Calculated properties

* La3Cu4As4O2 (I4/mmm): r²SCAN 450 nm reflectance 43 %, 550 nm reflectance 50 %, 633 nm reflectance 46 %, 650 nm reflectance 45 %
* Ni2PdSn4 (R-3m): r²SCAN heat of formation -0.26 eV/atom
* Rb4NaCe3Te8 (R-3m): HSE calculated E_g 0.00 eV
* YAgSn2Se4 (P2/m), holes: HSE06 + spin-orbit coupling Seebeck coefficient (1e+18 cm⁻³ doping, 600 K) 627 μV/K, Seebeck coefficient (1e+19 cm⁻³ doping, 600 K) 429 μV/K, Seebeck coefficient (1e+20 cm⁻³ doping, 600 K) 238 μV/K, Seebeck coefficient (1e+21 cm⁻³ doping, 600 K) 78 μV/K
* Mg2Ti4CN (P-3m1): HSE density of states N(E) averaged over approximately E_F ± 0.2 eV 0.404 states/eV per atom
* ordered Mg0.75Zn0.25O (P-43m), nitrogen substitutional on oxygen, under the most favorable growth conditions for the defect: r²SCAN with HSE06 band edges defect formation energy ΔH_D,q (q = +2, E_F = E_V) 1.67 eV, defect formation energy ΔH_D,q (q = 0, E_F = E_V) 3.29 eV, defect formation energy ΔH_D,q (q = -1, E_F = E_V) 6.16 eV
* Cr2CoB2 (P4/mbm): r²SCAN bulk elastic modulus 255 GPa
* Co2N (Cmmm): r²SCAN average Bader charge of Co 0.64 e, average Bader charge of N -1.28 e
* glassy Si0.16C0.69N0.15 (density 3.260 g/cm³): r²SCAN+rVV10 (remark: a learned potential made the glass) modulus of elasticity 503.235 GPa, mean number of nearest neighbours 3.700, average nearest-neighbor bond length 1.617 Å, energy of formation 0.268 eV/atom, pressure 15.774 GPa
* Li3AlF6 (Pna21): r²SCAN bulk modulus divided by modulus of rigidity 1.74, longitudinal sound velocity 6.43 km s⁻¹, transverse speed of sound 3.67 km s⁻¹, average acoustic velocity 4.08 km s⁻¹, Debye temperature θ_D 576 K, minimum lattice thermal conductivity 1.7 W m⁻¹ K⁻¹
* YMnW2O8 (P1): r²SCAN+U n(O 2p) per atom summed over filled states 4.9, occupied O 2p band centre relative to the VBM -4.46 eV
* SnCdTe2 (R3m): GGA-PBEsol calculated direct band gap 1.118 eV